Task: estimate the r2SCAN+rVV10 with HSE06 band edges result for a bilayer with In2Se3-tet on top of WTe2.
Answer: CBM of In2Se3-tet relative to WTe2 -0.345 eV